First-principles data

With DFT (r2SCAN), we obtain for orthorhombic BeSeO₃·H₂O [P2₁2₁2₁] an electric field gradient (EFG) Vzz at beryllium nuclei of 0.075 ×10²¹ V/m², a beryllium electric field gradient (EFG) asymmetry parameter of 0.49, a Be quadrupolar coupling constant CQ (absolute value) of 0.096 MHz, a frequency of the uppermost Be NQR line of 0.050 MHz, an electric field gradient (EFG) Vzz at selenium nuclei of -36.8 ×10²¹ V/m² and a selenium electric field gradient (EFG) asymmetry parameter of 0.11.

With r²SCAN+rVV10, we obtain for AgScTe2 [R3m] an electric field gradient (EFG) Vzz at silver nuclei of -5.73 ×10²¹ V/m², a silver electric field gradient (EFG) asymmetry parameter of 0.00, an electric field gradient (EFG) Vzz at scandium nuclei of -0.57 ×10²¹ V/m², a scandium electric field gradient (EFG) asymmetry parameter of 0.00, a Sc quadrupolar coupling constant CQ (absolute value) of 3.04 MHz and a frequency of the uppermost Sc NQR line of 0.650 MHz.

With r²SCAN+rVV10, we obtain for monoclinic Gd(C₂O₄)Cl·3H₂O [P2₁/c] an electric field gradient (EFG) Vzz at gadolinium nuclei of 11.0 ×10²¹ V/m², a gadolinium electric field gradient (EFG) asymmetry parameter of 0.90, a Gd quadrupolar coupling constant CQ (absolute value) of 338 MHz, a frequency of the uppermost Gd NQR line of 191 MHz, an electric field gradient (EFG) Vzz at chlorine nuclei of 0.88 ×10²¹ V/m² and a chlorine electric field gradient (EFG) asymmetry parameter of 0.95.

Calculations on ZnIn2Ga2 [P4/mbm] with DFT (r2SCAN) yield an electric field gradient (EFG) Vzz at zinc nuclei of 6.75 ×10²¹ V/m², a zinc electric field gradient (EFG) asymmetry parameter of 0.00, a Zn quadrupolar coupling constant CQ (absolute value) of 19.9 MHz, a frequency of the uppermost Zn NQR line of 5.97 MHz, an electric field gradient (EFG) Vzz at indium nuclei of 4.37 ×10²¹ V/m² and an indium electric field gradient (EFG) asymmetry parameter of 0.04.

Calculations on orthorhombic RbPb₂F₇ (rubidium lead fluoride) [Cmmm] with DFT (r2SCAN) yield an electric field gradient (EFG) Vzz at rubidium nuclei of -3.62 ×10²¹ V/m², a rubidium electric field gradient (EFG) asymmetry parameter of 0.67, a Rb quadrupolar coupling constant CQ (absolute value) of 11.7 MHz, a frequency of the uppermost Rb NQR line of 6.25 MHz, an electric field gradient (EFG) Vzz at lead nuclei of 6.13 ×10²¹ V/m² and a lead electric field gradient (EFG) asymmetry parameter of 0.50.

With r²SCAN+U, we obtain for MgRhPuO6 [P-31c] an electric field gradient (EFG) Vzz at magnesium nuclei of -0.128 ×10²¹ V/m², a magnesium electric field gradient (EFG) asymmetry parameter of 0.00, a Mg quadrupolar coupling constant CQ (absolute value) of 0.616 MHz, a frequency of the uppermost Mg NQR line of 0.185 MHz, an electric field gradient (EFG) Vzz at rhodium nuclei of -3.92 ×10²¹ V/m² and a rhodium electric field gradient (EFG) asymmetry parameter of 0.00.

With DFT (r2SCAN), we obtain for AgSc(CO3)2 [C2/c] an electric field gradient (EFG) Vzz at carbon nuclei of 2.79 ×10²¹ V/m² and a carbon electric field gradient (EFG) asymmetry parameter of 0.17.

With DFT (r2SCAN), we obtain for orthorhombic Hf₂SnF₁₁ (hafnium tin fluoride) [Ibam] an electric field gradient (EFG) Vzz at hafnium nuclei of -13.8 ×10²¹ V/m², a hafnium electric field gradient (EFG) asymmetry parameter of 0.53, a Hf quadrupolar coupling constant CQ (absolute value) of 1124 MHz, a frequency of the uppermost Hf NQR line of 234 MHz, an electric field gradient (EFG) Vzz at tin nuclei of 3.72 ×10²¹ V/m² and a tin electric field gradient (EFG) asymmetry parameter of 0.16.

Calculations on CaMnAs2 [P4/nmm] with DFT (r2SCAN) yield an electric field gradient (EFG) Vzz at calcium nuclei of -0.51 ×10²¹ V/m², a calcium electric field gradient (EFG) asymmetry parameter of 0.00, a Ca quadrupolar coupling constant CQ (absolute value) of 0.507 MHz, a frequency of the uppermost Ca NQR line of 0.109 MHz, an electric field gradient (EFG) Vzz at manganese nuclei of 1.86 ×10²¹ V/m² and a manganese electric field gradient (EFG) asymmetry parameter of 0.00.

Calculations on Y2RhAs [Amm2] with DFT (r2SCAN) yield an electric field gradient (EFG) Vzz at rhodium nuclei of 8.08 ×10²¹ V/m², a rhodium electric field gradient (EFG) asymmetry parameter of 0.20, an electric field gradient (EFG) Vzz at arsenic nuclei of -6.89 ×10²¹ V/m², an arsenic electric field gradient (EFG) asymmetry parameter of 0.16, an As quadrupolar coupling constant CQ (absolute value) of 51.8 MHz and a frequency of the uppermost As NQR line of 26.0 MHz.

With DFT (r2SCAN), we obtain for Na3USn2S6 [C2/m] an electric field gradient (EFG) Vzz at tin nuclei of 0.30 ×10²¹ V/m² and a tin electric field gradient (EFG) asymmetry parameter of 0.62.

With r²SCAN+rVV10, we obtain for cubic NaPrTe₂ (sodium praseodymium telluride) [Fd-3m] an electric field gradient (EFG) Vzz at sodium nuclei of -0.019 ×10²¹ V/m², a sodium electric field gradient (EFG) asymmetry parameter of 0.00, a Na quadrupolar coupling constant CQ (absolute value) of 0.047 MHz, a frequency of the uppermost Na NQR line of 0.023 MHz, an electric field gradient (EFG) Vzz at tellurium nuclei of -0.94 ×10²¹ V/m² and a tellurium electric field gradient (EFG) asymmetry parameter of 0.00.